First-principles data

At the r2SCAN level, GaIn2N3 (P3m1) (with the lattice vectors of In2AlN3) shows an electron band mass of 0.06 m0.
According to r2SCAN+rVV10, Ba8PdRh3 (R-3m) has an elastic constant C11 of 32.9 GPa, an elastic constant C12 of 12.4 GPa, an elastic constant C13 of 8.9 GPa, an elastic constant C33 of 10.3 GPa, an elastic constant C44 of 5.8 GPa and an elastic constant C14 of 2.0 GPa.